Computed values

| Formula | Symmetry | Theory | Mean bond length at the Se site for 4-fold coordination [Å] | Mean bond length at the S site for 4-fold coordination [Å] |
|---|---|---|---|---|
| Cd2Zn6Se5STe2 | Cm | HSE06 hybrid DFT | 2.536 | 2.450 |